Computed values

## Ba<sub>3</sub>SbBO<sub>3</sub> [P6<sub>3</sub>/mmc], p-type conduction
HSE06 with spin–orbit coupling results
Seebeck coefficient α for a doping density of 1e+18/cm³ at 600 K: 692 μV/K
Seebeck coefficient α for a doping density of 1e+19/cm³ at 600 K: 494 μV/K
Seebeck coefficient α for a doping density of 1e+20/cm³ at 600 K: 295 μV/K
Seebeck coefficient α for a doping density of 1e+21/cm³ at 600 K: 94 μV/K

## Bi<sub>3</sub>AsS<sub>6</sub> [P2<sub>1</sub>/m], p-type conduction
HSE06 with spin–orbit coupling results
Seebeck coefficient α for a doping density of 1e+18/cm³ at 600 K: 682 μV/K
Seebeck coefficient α for a doping density of 1e+19/cm³ at 600 K: 486 μV/K
Seebeck coefficient α for a doping density of 1e+20/cm³ at 600 K: 288 μV/K
Seebeck coefficient α for a doping density of 1e+21/cm³ at 600 K: 98 μV/K

## CsCl-type CsBr [Pm-3m], p-type conduction
r2SCAN with spin–orbit coupling results
Seebeck coefficient α for a doping density of 1e+18/cm³ at 600 K: 783 μV/K
Seebeck coefficient α for a doping density of 1e+19/cm³ at 600 K: 585 μV/K
Seebeck coefficient α for a doping density of 1e+20/cm³ at 600 K: 389 μV/K
Seebeck coefficient α for a doping density of 1e+21/cm³ at 600 K: 214 μV/K

## Be2Si2As3P [C2], holes
r2SCAN with spin–orbit coupling results
Seebeck coefficient α for a doping density of 1e+18/cm³ at 600 K: 583 μV/K
Seebeck coefficient α for a doping density of 1e+19/cm³ at 600 K: 387 μV/K
Seebeck coefficient α for a doping density of 1e+20/cm³ at 600 K: 208 μV/K
Seebeck coefficient α for a doping density of 1e+21/cm³ at 600 K: 80 μV/K

## wurtzite CdTe [P63mc], holes
r2SCAN with spin–orbit coupling results
remark: The undoped crystal's own electrons and holes change the coefficient by 10 μV/K or more up to 10¹⁸ per cm³ at 900 K, and the second set's often at heavier doping and lower temperature too. Those values hang on the gap, and on giving electrons and holes the same relaxation time. r2SCAN usually makes a gap too narrow. HSE06 gives these bands a gap of 1.32 eV
Seebeck coefficient α for a doping density of 1e+18/cm³ at 600 K: 568 μV/K
Seebeck coefficient α for a doping density of 1e+19/cm³ at 600 K: 372 μV/K
Seebeck coefficient α for a doping density of 1e+20/cm³ at 600 K: 189 μV/K
Seebeck coefficient α for a doping density of 1e+21/cm³ at 600 K: 60 μV/K

## HgO [P3<sub>2</sub>21], electrons as charge carriers
HSE06 with spin–orbit coupling results
Seebeck coefficient α for a doping density of 1e+18/cm³ at 600 K: -620 μV/K
Seebeck coefficient α for a doping density of 1e+19/cm³ at 600 K: -422 μV/K
Seebeck coefficient α for a doping density of 1e+20/cm³ at 600 K: -224 μV/K
Seebeck coefficient α for a doping density of 1e+21/cm³ at 600 K: -56 μV/K

## ScInSe<sub>3</sub> [Cmc2<sub>1</sub>], p-type conduction
r2SCAN with spin–orbit coupling results
remark: The undoped crystal's own electrons and holes change the coefficient by 10 μV/K or more up to 10¹⁹ per cm³ at 900 K, and the second set's often at heavier doping and lower temperature too. Those values hang on the gap, and on giving electrons and holes the same relaxation time. r2SCAN usually makes a gap too narrow. HSE06 gives these bands a gap of 1.29 eV
Seebeck coefficient α for a doping density of 1e+18/cm³ at 600 K: 565 μV/K
Seebeck coefficient α for a doping density of 1e+19/cm³ at 600 K: 369 μV/K
Seebeck coefficient α for a doping density of 1e+20/cm³ at 600 K: 184 μV/K
Seebeck coefficient α for a doping density of 1e+21/cm³ at 600 K: 65 μV/K

## GaAsO<sub>4</sub> [C222<sub>1</sub>], electrons as charge carriers
r2SCAN with spin–orbit coupling results
Seebeck coefficient α for a doping density of 1e+18/cm³ at 600 K: -485 μV/K
Seebeck coefficient α for a doping density of 1e+19/cm³ at 600 K: -290 μV/K
Seebeck coefficient α for a doping density of 1e+20/cm³ at 600 K: -118 μV/K

## Sr<sub>2</sub>P<sub>2</sub>S<sub>6</sub> [P2<sub>1</sub>/c], p-type conduction
r2SCAN with spin–orbit coupling results
Seebeck coefficient α for a doping density of 1e+18/cm³ at 600 K: 732 μV/K
Seebeck coefficient α for a doping density of 1e+19/cm³ at 600 K: 534 μV/K
Seebeck coefficient α for a doping density of 1e+20/cm³ at 600 K: 336 μV/K
Seebeck coefficient α for a doping density of 1e+21/cm³ at 600 K: 142 μV/K

## langasite-type Ca<sub>3</sub>Ga<sub>3</sub>TaSi<sub>2</sub>O<sub>14</sub>, electrons as charge carriers
r2SCAN with spin–orbit coupling results
Seebeck coefficient α for a doping density of 1e+18/cm³ at 600 K: -611 μV/K
Seebeck coefficient α for a doping density of 1e+19/cm³ at 600 K: -414 μV/K
Seebeck coefficient α for a doping density of 1e+20/cm³ at 600 K: -228 μV/K
Seebeck coefficient α for a doping density of 1e+21/cm³ at 600 K: -80 μV/K

## WAlB [Cmcm], p-type conduction
r2SCAN with spin–orbit coupling results
remark: The undoped crystal's own electrons and holes change the coefficient by 10 μV/K or more up to 10²¹ per cm³ at 300 K, up to 10²¹ at 600 K and up to 10²¹ at 900 K, and the second set's often at heavier doping and lower temperature too. Those values, of which some even have their sign reversed, hang on the overlap, and on giving electrons and holes the same relaxation time. r2SCAN can close a real gap. HSE06 gives these bands no gap
Seebeck coefficient α for a doping density of 1e+18/cm³ at 600 K: -22 μV/K
Seebeck coefficient α for a doping density of 1e+19/cm³ at 600 K: -22 μV/K
Seebeck coefficient α for a doping density of 1e+20/cm³ at 600 K: -21 μV/K
Seebeck coefficient α for a doping density of 1e+21/cm³ at 600 K: -11 μV/K

## Ca<sub>2</sub>Ta<sub>2</sub>O<sub>7</sub> [Cmc2<sub>1</sub>], electrons as charge carriers
r2SCAN with spin–orbit coupling results
Seebeck coefficient α for a doping density of 1e+18/cm³ at 600 K: -567 μV/K
Seebeck coefficient α for a doping density of 1e+19/cm³ at 600 K: -370 μV/K
Seebeck coefficient α for a doping density of 1e+20/cm³ at 600 K: -179 μV/K
Seebeck coefficient α for a doping density of 1e+21/cm³ at 600 K: -49 μV/K

## BeSnAsP [I2<sub>1</sub>2<sub>1</sub>2<sub>1</sub>], electrons as charge carriers
r2SCAN with spin–orbit coupling results
remark: The undoped crystal's own electrons and holes change the coefficient by 10 μV/K or more up to 10¹⁸ per cm³ at 900 K, and the second set's often at heavier doping and lower temperature too. Those values hang on the gap, and on giving electrons and holes the same relaxation time. r2SCAN usually makes a gap too narrow. HSE06 gives these bands a gap of 1.33 eV
Seebeck coefficient α for a doping density of 1e+18/cm³ at 600 K: -550 μV/K
Seebeck coefficient α for a doping density of 1e+19/cm³ at 600 K: -354 μV/K
Seebeck coefficient α for a doping density of 1e+20/cm³ at 600 K: -177 μV/K
Seebeck coefficient α for a doping density of 1e+21/cm³ at 600 K: -87 μV/K

## Sr3SiO5 [P4/ncc], holes
HSE06 with spin–orbit coupling results
Seebeck coefficient α for a doping density of 1e+18/cm³ at 600 K: 842 μV/K
Seebeck coefficient α for a doping density of 1e+19/cm³ at 600 K: 643 μV/K
Seebeck coefficient α for a doping density of 1e+20/cm³ at 600 K: 445 μV/K
Seebeck coefficient α for a doping density of 1e+21/cm³ at 600 K: 247 μV/K

## YbAgBi [P6<sub>3</sub>mc], electrons as charge carriers
r2SCAN with spin–orbit coupling results
remark: The undoped crystal's own electrons and holes change the coefficient by 10 μV/K or more up to 10²¹ per cm³ at 300 K, up to 10²¹ at 600 K and up to 10²¹ at 900 K, and the second set's often at heavier doping and lower temperature too. Those values hang on the overlap, and on giving electrons and holes the same relaxation time. r2SCAN can close a real gap
Seebeck coefficient α for a doping density of 1e+18/cm³ at 600 K: -77 μV/K
Seebeck coefficient α for a doping density of 1e+19/cm³ at 600 K: -77 μV/K
Seebeck coefficient α for a doping density of 1e+20/cm³ at 600 K: -76 μV/K
Seebeck coefficient α for a doping density of 1e+21/cm³ at 600 K: -68 μV/K

## K3NaP2O6F2 [P-3m1], electrons
r2SCAN with spin–orbit coupling results
Seebeck coefficient α for a doping density of 1e+18/cm³ at 600 K: -502 μV/K
Seebeck coefficient α for a doping density of 1e+19/cm³ at 600 K: -306 μV/K
Seebeck coefficient α for a doping density of 1e+20/cm³ at 600 K: -130 μV/K